formula	space group	system	functional	Fermi contact field at the iron nucleus [T]
Fe2VO5	C2/c	element: Fe	r2SCAN, contact part	24.7